Simulation summary

| Crystal | Symmetry | Case | measured | Method | Electronic heat capacity coefficient γ [mJ/(mol K²)] |
|---|---|---|---|---|---|
| FeB-type MnB | Pnma | -0.75% biaxial strain in the (010) plane | unstrained MnB (Pnma): Sommerfeld coefficient 5.48 mJ/(mol K²) | PBEsol+DMFT | 20.04 |